| Crystal | Space group | Case | Method | Remark | Result |
|---|---|---|---|---|---|
| monoclinic YScAl2N4 | C2/m | under biaxial strain of +3% in the (001) plane | r²SCAN | - | a-axis lattice constant 10.50 Å; lattice constant b 3.186 Å; length of lattice vector c 5.357 Å; density 4.614 g/cc; average nearest-neighbour interatomic distance 2.101 Å; shortest Al nearest-neighbour distance 2.002 Å |
| orthorhombic Rh2Pd5Au6Hg2Cd12 | Cmmm | - | r²SCAN | - | formation energy per atom -0.3 eV/atom |
| Ho2O2Te | I4/mmm | (001) surface | r²SCAN | may be polar | surface formation energy 1.7 J/m^2 |
| triclinic C28H28Br2Cd2N4O10 | P-1 | - | r2SCAN+rVV10 | - | C45 0.8 GPa; C46 -0.8 GPa; C56 -2.0 GPa |
| zinc-blende ZnS | F-43m | electrons | r2SCAN + spin-orbit coupling | - | S at carrier concentration 1e+18 cm⁻³ and T = 900 K -432 μV/K; S at carrier concentration 1e+19 cm⁻³ and T = 900 K -240 μV/K; S at carrier concentration 1e+20 cm⁻³ and T = 900 K -89 μV/K |
| ZnSe2 | P-421m | - | r2SCAN+rVV10 | - | magnetic moment per atom 0.0 μ_B/atom |
| triclinic AgTiF6(10-1) | P-1 | half a layer of Ag termination above F | r²SCAN | - | half the trace of the surface stress tensor (tensile positive) -0.4 N/m |
| tetragonal Co2Al | P4/mmm | - | r²SCAN | - | bulk modulus K 183 GPa |